Computed values

According to SevenNet-0 (machine-learned potential), KNaHfF6 [P312, No. 149] has a unit cell volume (9 atoms) of 163.5 Å³.

According to r2SCAN meta-GGA, Mg2Co3Si [R-3m, No. 166] has a unit cell volume (hexagonal axes, 18 atoms) of 237.6 Å³ and a volume per atom of 13.20 Å³.

According to r2SCAN meta-GGA, Fr2CuAgTiTe4 [C222, No. 21] has a unit cell volume of 643.9 Å³ and a number of formula units Z of 2.

At the r2SCAN meta-GGA level, Mg2PdPtTe2 [P-4m2] shows a unit cell volume of 128.6 Å³ and a number of atoms in the cell of 6.

According to DFT (PBEsol), GaAl2PAs2 [Immm, No. 71] has a unit cell volume of 211.2 Å³ and a number of formula units Z of 2.

According to DFT (PBEsol), PdNi3 [Pmmn] has a unit cell volume (8 atoms) of 92.29 Å³.

According to PET-OMAD-S (machine-learned potential), YAgTe2 [C2/m] has a unit cell volume of 218.8 Å³ and a number of formula units Z of 2.

According to r2SCAN+rVV10, Sr2Ag3AuSb4 [P-4m2] has a unit cell volume (10 atoms) of 256.0 Å³.

According to r2SCAN+rVV10, CeSb3S6 [P21/m, No. 11] has a unit cell volume of 504.6 Å³ and a number of formula units Z of 2.

At the revTPSS level, BaAg2S2 [P-3m1] shows a unit cell volume (5 atoms) of 118.4 Å³ and a volume per atom of 23.69 Å³.

According to MACE-MPA-0 (machine-learned potential), ReB3 [R-3m, No. 166] has a unit cell volume (hexagonal axes, 24 atoms) of 214.3 Å³.

According to RPBE, V2NbC3 [P-3m1, No. 164] has a unit cell volume of 59.54 Å³ and a number of formula units Z of 1.

At the r2SCAN meta-GGA level, LiCa3O [Pm-3m, No. 221] shows a unit cell volume (5 atoms) of 121.1 Å³.

According to DFT (PBEsol), ZrP2O7 [Pnnm, No. 58] has a unit cell volume of 314.3 Å³ and a number of formula units Z of 2.

According to PET-MAD-S 1.6 (machine-learned potential), Li4GeCS6 [Cm, No. 8] has a unit cell volume of 478.9 Å³, a number of formula units Z of 2 and a volume per atom of 19.95 Å³.

At the DFT (PBEsol) level, ZrTi3Ni4Sn4 [P-43m] shows a unit cell volume of 207.9 Å³, a number of formula units Z of 1 and a volume per atom of 17.33 Å³.